Calculated properties

With r²SCAN, we obtain for Na4GeO4 (P-1) a frequency of the strongest IR mode of 672 1/cm, a highest infrared intensity among the vibrational modes of 461 km/mol, a summed IR intensity ΣI_IR of 2968 km/mol and a highest longitudinal-optic (LO) polar mode frequency of 788 1/cm.

With r2SCAN+rVV10, we obtain for FrAuSiS₃ (No. 12) (at 300 K) a median phonon group velocity (heat-carrying modes, minimum-κ direction) of 0.77 km/s and a median lifetime of the phonons responsible for heat conduction along the hardest heat-flow direction of 11 ps.

With r²SCAN, we obtain for Y3RuAg2 (P4/mmm) a shear modulus of 35.2 GPa, a Young's modulus of 92.7 GPa, a Poisson ratio of 0.32, a mass per unit volume of 7.24 g cm⁻³, a bulk modulus of 83.5 GPa and a Ranganathan–Ostoja-Starzewski anisotropy index of 0.08.

Calculations on CsGd₂CuSeS₃ (No. 63) with r2SCAN+rVV10 yield a Cs 5p orbital occupancy per atom of 6.0, a mean energy of the filled cesium 5p states measured from the valence band edge of -8.04 eV, a Gd 5d orbital occupancy per atom of 1.9, a Gd 4f orbital occupancy per atom of 7.1, a mean energy of the filled gadolinium 4f states measured from the valence band edge of -4.90 eV and a Cu 3d orbital occupancy per atom of 9.7.

Calculations on K2Zn3O4 (C2/c) with r²SCAN yield a K_0 of 60 GPa.

With r²SCAN, we obtain for LaYCuSi3 (Fmmm) a formation energy of -0.80 eV atom⁻¹.

Calculations on Pu₃CSb (No. 221) with r²SCAN yield a density of states at the Fermi energy including spin-orbit interaction of 1.07 per eV per atom.

Calculations on RbLi3Se2 (C2/m) with r²SCAN yield an average volume of rubidium atoms by Bader partitioning of 30.5 Å^3, an average volume of lithium atoms by Bader partitioning of 3.9 Å^3 and an average volume of selenium atoms by Bader partitioning of 48.9 Å^3.